formula  space group  functional  remark  result
MnSbS$_2$Cl  C2/m  r2SCAN  -  net moment per formula unit 0.00 μB
VSnAs2  P3  r²SCAN+rVV10  -  net moment per formula unit 0.02 μB
InNaTe$_2$  I4/mcm  r²SCAN+rVV10  -  net magnetic moment per f.u. 0.00 μB
ZrFeSb  F-43m  r2SCAN  -  magnetic moment 1.00 μB/formula unit
UAs$_2$  P4/nmm  PBEsol+SOC  other calculations of this phase find no net moment  total magnetic moment 1.05 μB per formula unit
Co$_{14}$FeGe  P4/mmm  r2SCAN  -  magnetic moment 27.71 μB/formula unit
Ti$_4$Zn$_3$N$_7$  R3  r2SCAN  the magnetic order is undecided  magnetic moment 0.94 μB per formula unit
Tc$_2$Mo$_2$LaSi$_2$  Cmmm  r2SCAN  -  net moment per formula unit 0.00 μB